Al2 Ta1 Ti1 (I4/mmm, no. 139); PET-OMat-S (machine-learned potential); unit-cell volume: 131.3 Å³; number of atoms in the cell: 8
Na2 O3 U1 (C2/m, no. 12); mBEEF (remark: doubtful: the cell isn't fully relaxed); unit-cell volume: 336.9 Å³; number of atoms in the cell: 24
As1 Cu1 Mn6 Te5 (Amm2, no. 38); r²SCAN; unit-cell volume (26 atoms): 586.3 Å³
Cd1 Mg2 O3 (I4/mmm, no. 139); PET-OMat-S+D3(BJ) (machine-learned potential); unit-cell volume: 131.6 Å³; number of formula units Z: 2